First-principles data

At the r²SCAN level, La2ScMoO6 (R-3, #148) shows a mass per unit volume of 6.45 g/cm^3 and a cohesive energy (E_coh) of 6.75 eV per atom.
According to r²SCAN, Na3Li4Cu2Cl11 (P-1, #2) has a mass per unit volume of 2.37 g/cm^3, an energy above the lowest-energy combination of other phases of 37 meV atom⁻¹ and a cohesive energy (E_coh) of 3.23 eV per atom.
According to r²SCAN+U, Ni3V2O6 (P-1, #2) has a mass per unit volume of 5.68 g/cm^3.
At the r²SCAN+rVV10 level, Tl2CdSe2 (Pmc21, #26) shows a mass per unit volume of 7.73 g/cm^3 and a cohesive energy (E_coh) of 2.75 eV per atom.
According to PBE, O3-type sodium titanium disulfide has a mass per unit volume of 3.05 g/cm^3, an energy above the lowest-energy combination of other phases of -29 meV atom⁻¹, a cohesive energy (E_coh) of 4.49 eV per atom and a density of states at the Fermi level of 0.50 per eV per atom.
According to r²SCAN, beta-dicobalt chloride trihydroxide has a mass per unit volume of 3.51 g/cm^3, an energy above the lowest-energy combination of other phases of -8 meV atom⁻¹ and a cohesive energy (E_coh) of 4.03 eV per atom.
Experimentally, LaOF (CaF2 type, Fm-3m) has a density of 6 g/cm³ (X-ray density from lattice constants, X-ray diffraction). According to r²SCAN, LaOF (P-62m) has a mass per unit volume of 6.60 g/cm^3 and a cohesive energy (E_coh) of 6.58 eV per atom.
According to r²SCAN, NaPd2GaO6 (Cmcm, #63) has a mass per unit volume of 5.06 g/cm^3 and a cohesive energy (E_coh) of 4.06 eV per atom.